DFT results

Calculations on Y$_6$GeAs$_2$Te$_3$ in C2/m with r²SCAN+rVV10 yield a hull distance of 4 meV/atom, a cohesive energy of 5.32 eV per atom, a DOS at E$_F$ of 0.33 per eV per atom, an unrenormalised electronic heat capacity coefficient of 9.4 mJ/(mol K²), a ρ of 5.86 g/cm^3 and a ΔH$_f$ (incl. SOC) of -1.668 eV per atom.
With DFT (r2SCAN), we obtain for ZrCu$_4$ZnAl$_2$ in R$\bar{3}$m a hull distance of 73 meV/atom, a cohesive energy of 3.99 eV per atom, a DOS at E$_F$ of 0.37 per eV per atom, an unrenormalised electronic heat capacity coefficient of 6.88 mJ/(mol K²) and a ρ of 6.86 g/cm^3.
With r²SCAN+rVV10, we obtain for Sr$_2$PdP in P2$_1$/m a hull distance of 127 meV/atom, a cohesive energy of 3.88 eV per atom, a DOS at E$_F$ of 0.60 per eV per atom, an unrenormalised electronic heat capacity coefficient of 5.64 mJ/(mol K²) and a ρ of 4.90 g/cm^3.
Calculations on Sc$_5$PdAu$_4$ in P4/mmm with DFT (r2SCAN) yield a hull distance of 6 meV/atom, a cohesive energy of 4.66 eV per atom, a DOS at E$_F$ of 0.59 per eV per atom, an unrenormalised electronic heat capacity coefficient of 14.0 mJ/(mol K²), a ρ of 9.74 g/cm^3 and a ΔH$_f$ (incl. SOC) of -0.890 eV per atom.
Calculations on Pd$_5$RhSe$_{12}$ in C2/m with r²SCAN+rVV10 yield a hull distance of 21 meV/atom, a cohesive energy of 3.70 eV per atom, a DOS at E$_F$ of 0.17 per eV per atom, an unrenormalised electronic heat capacity coefficient of 7.0 mJ/(mol K²) and a ρ of 7.04 g/cm^3.
Calculations on Na$_2$FeNiAs$_2$ in P$\bar{4}$m2 with DFT (r2SCAN) yield a hull distance of 0.0 meV/atom, a cohesive energy of 3.29 eV per atom, a DOS at E$_F$ of 0.73 per eV per atom, an unrenormalised electronic heat capacity coefficient of 10.26 mJ/(mol K²) and a ρ of 4.74 g/cm^3.
Calculations on LaSn$_3$S$_6$ in P2$_1$/m with r²SCAN+rVV10 yield a hull distance of 89 meV/atom, a cohesive energy of 4.26 eV per atom, a DOS at E$_F$ of 0.40 per eV per atom, an unrenormalised electronic heat capacity coefficient of 9.3 mJ/(mol K²), a ρ of 4.78 g/cm^3 and a ΔH$_f$ (incl. SOC) of -0.948 eV per atom.
Calculations on Zr$_6$RhAu$_5$ in C2/m with DFT (r2SCAN) yield a hull distance of 77 meV/atom, a cohesive energy of 5.29 eV per atom, a DOS at E$_F$ of 0.59 per eV per atom, an unrenormalised electronic heat capacity coefficient of 16.7 mJ/(mol K²), a ρ of 11.68 g/cm^3 and a ΔH$_f$ (incl. SOC) of -0.602 eV per atom.
Calculations on Ti$_2$Pd$_9$Pt in P4/mmm with DFT (r2SCAN) yield a hull distance of 48 meV/atom, a cohesive energy of 4.80 eV per atom, a DOS at E$_F$ of 0.70 per eV per atom, an unrenormalised electronic heat capacity coefficient of 19.7 mJ/(mol K²), a ρ of 11.62 g/cm^3 and a ΔH$_f$ (incl. SOC) of -0.471 eV per atom.
In the lab, V12P7 (anti-Th7S12 type, P63/m) shows a density of 5.6 g/cm³ (X-ray diffraction). Calculations on V$_{12}$P$_7$ in P$\bar{6}$ with DFT (r2SCAN) yield a hull distance of 0.0 meV/atom, a cohesive energy of 5.11 eV per atom, a DOS at E$_F$ of 0.49 per eV per atom, an unrenormalised electronic heat capacity coefficient of 21.8 mJ/(mol K²) and a ρ of 5.75 g/cm^3.
With DFT (r2SCAN), we obtain for Sc$_2$NiP in P2$_1$/m a hull distance of 37 meV/atom, a cohesive energy of 5.08 eV per atom, a DOS at E$_F$ of 0.24 per eV per atom, an unrenormalised electronic heat capacity coefficient of 2.28 mJ/(mol K²) and a ρ of 4.44 g/cm^3.
Calculations on Y4Te3S in R-3m with r²SCAN+rVV10 yield a hull distance of 55 meV/atom, a cohesive energy of 5.22 eV per atom, a DOS at E$_F$ of 0.39 per eV per atom, an unrenormalised electronic heat capacity coefficient of 7.28 mJ/(mol K²), a ρ of 5.95 g/cm^3 and a ΔH$_f$ (incl. SOC) of -1.718 eV per atom.
Calculations on ScCu$_3$Si$_2$ in Immm with DFT (r2SCAN) yield a hull distance of 78 meV/atom, a cohesive energy of 4.54 eV per atom, a DOS at E$_F$ of 0.28 per eV per atom, an unrenormalised electronic heat capacity coefficient of 3.90 mJ/(mol K²) and a ρ of 5.74 g/cm^3.
With DFT (r2SCAN), we obtain for MgCoSb in R-3m a hull distance of 165 meV/atom, a cohesive energy of 3.14 eV per atom, a DOS at E$_F$ of 0.47 per eV per atom, an unrenormalised electronic heat capacity coefficient of 3.33 mJ/(mol K²), a ρ of 6.30 g/cm^3 and a ΔH$_f$ (incl. SOC) of -0.142 eV per atom.
With DFT (r2SCAN), we obtain for Mg$_5$Nb$_3$N$_8$ in R$\bar{3}$m a hull distance of 43 meV/atom, a cohesive energy of 5.35 eV per atom, a DOS at E$_F$ of 0.18 per eV per atom, an unrenormalised electronic heat capacity coefficient of 6.6 mJ/(mol K²) and a ρ of 5.12 g/cm^3.
Calculations on Hf$_2$TiNi$_4$As$_4$ in Pm with DFT (r2SCAN) yield a hull distance of 0.0 meV/atom, a cohesive energy of 5.11 eV per atom, a DOS at E$_F$ of 0.15 per eV per atom, an unrenormalised electronic heat capacity coefficient of 4.0 mJ/(mol K²), a ρ of 9.27 g/cm^3 and a ΔH$_f$ (incl. SOC) of -0.787 eV per atom.